Simulation summary

DFT (r2SCAN) predicts that intermetallic SrMgPt<sub>2</sub>Sn (space group I-4m2, #119) has a states at the Fermi level of 0.43 per eV per atom.
DFT (r2SCAN) gives BrIn<sub>5</sub>S<sub>5</sub> (space group Pmn2<sub>1</sub>, #31) (calculated at 300 K) a lattice thermal conductivity of 0.59 W/(m K), an isotopically pure lattice thermal conductivity of 0.59 W/(m K), a lattice thermal conductivity in 100 nm grains of 0.54 W/(m K), a lattice thermal diffusivity of 0.37 mm²/s, an isochoric heat capacity of 1.57 MJ/(m³ K) and a heat capacity weighted anharmonic linewidth percent of frequency of 5.2.
HSEsol predicts that the neutral cobalt vacancy (V<sub>Co</sub>) in intermetallic HfCoNi<sub>4</sub> (space group F-43m, #216) (simulation box of 24 atoms) has a density of states within about 0.4 eV of the Fermi level of 0.376 states/eV per atom, a spin polarisation near the Fermi level of -27.94 %, a net spin moment of the cell of 10.2 μB and a largest spin moment on one atom of 1.907 μB.
DFT (r2SCAN) gives a neutral Ge vacancy in NbGe2 (space group P6222) (Ge-rich) a formation energy of 1.32 eV.
strained cells' levels (r2SCAN, without spin-orbit coupling) predicts that CuBeGaSe3 (space group I-42d) (temperature: 600, bands: hse06, carriers: electrons, doping: 19) has an electrons' deformation potential of 6.5 eV.
hybrid DFT (HSE06) gives the neutral oxygen vacancy (V<sub>O</sub>) in magnesium oxide (neutral charge state) (remark: this method missed its lab check) a formation energy (against half a free O2 molecule) of 6.98 eV.
r2SCAN+rVV10 predicts that O<sub>12</sub>S<sub>3</sub>V (space group P-1, #2) has a mean on site force constant (V) of 609 N/m, a mean on site force constant (S) of 993 N/m and a mean on site force constant (O) of 356 N/m.
DFT (r2SCAN) predicts that intermetallic Ti<sub>4</sub>V<sub>9</sub> (space group R-3m, #166) has a net magnetic moment of 0.22 μB per atom.